Calculated properties

Compound; Symmetry; Method; Remark; Result
LiNbSe3; R3c, #161; GGA-PBE; -; "conventional cell volume (hexagonal axes) 673.6 Å³; number of formula units Z 6"
CeThTiN4; Cmcm; r²SCAN; -; "volume of the conventional unit cell 378.6 Å³; number of atoms in the cell 28; volume per atom 13.52 Å³"
Ti3TaCo4Si4; Pmm2; HSE; -; "conventional cell volume 153.3 Å³; number of atoms in the cell 12"
Ca3NiGe3; C2/m, #12; r²SCAN; -; "volume of the conventional unit cell (Z = 4) 608.2 Å³; volume per atom 21.72 Å³"
TiGe; Fm-3m, #225; GGA-PBE; -; "unit cell volume 140.2 Å³; number of atoms in the cell 8"
Ba2PdCuP2; Amm2, #38; SOGGA; -; "conventional cell volume 272.3 Å³; number of formula units Z 2"
Ga8Sb7N; F-43m, #216; r²SCAN; -; "conventional cell volume (64 atoms) 1678 Å³; volume per atom 26.22 Å³"
Hf2GaC; P63/mmc, #194; GGA-PBEsol; -; cell volume (Z = 2) 127.3 Å³
EuPd2; Fd-3m; r²SCAN; -; "unit cell volume 467.8 Å³; number of atoms in the cell 24"
MgTe; F-43m; GGA-PBE; -; "conventional cell volume 275.6 Å³; number of formula units Z 4; volume per atom 34.45 Å³"
SrCu2B2O6; I4/mcm, #140; GGA-PBE; not the ground state; "volume of the conventional unit cell 572.5 Å³; number of atoms in the cell 44"
BaHgS2; I4/mcm, #140; GGA-PBEsol; -; "volume of the conventional unit cell 387.4 Å³; number of atoms in the cell 16; volume per atom 24.21 Å³"
YSc2Hf3N6; C2/m, #12; r²SCAN; -; "volume of the conventional unit cell 287.3 Å³; number of atoms in the cell 24; volume per atom 11.97 Å³"
LiCuO; F-43m, #216; r²SCAN; -; conventional cell volume (12 atoms) 116.0 Å³
HfPtPdZn; I-4m2, #119; r²SCAN; -; volume of the conventional unit cell (8 atoms) 126.8 Å³
AgI (silver iodide); P3m1, #156; HSEsol; -; "unit cell volume 394.4 Å³; number of atoms in the cell 12; volume per atom 32.87 Å³"
Li2BeZnGa2As4; P-4m2; r2SCAN+rVV10; -; "conventional cell volume (10 atoms) 181.7 Å³; volume per atom 18.17 Å³"
ZrPd2Mg; P63/mmc, #194; r2SCAN+rVV10; -; volume of the unit cell (8 atoms) 141.5 Å³
LiCoAs; P4/nmm; GGA-PBE; -; "cell volume V (Z = 2) 85.86 Å³; volume per atom 14.31 Å³"
Si3Ge5; P-43m, #215; PET-OMat-S (machine-learned potential); -; "unit cell volume 179.1 Å³; number of formula units Z 1; volume per atom 22.39 Å³"
CdPd5Zn2; I4/mmm, #139; r²SCAN; -; "unit-cell volume (Z = 2) 241.8 Å³; volume per atom 15.11 Å³"
LaVO3 (lanthanum vanadite); C2/c, #15; r2SCAN+U+rVV10; -; "cell volume V 239.6 Å³; number of atoms in the cell 20"
CrFeIr2; Pmmm, #47; MACE-MPA-0 (machine-learned potential); -; unit cell volume (Z = 1) 53.18 Å³
Zn2NCl; R3m, #160; PET-OMat-S+D3(BJ) (machine-learned potential); -; "unit cell volume (hexagonal axes) 198.7 Å³; number of atoms in the cell 12"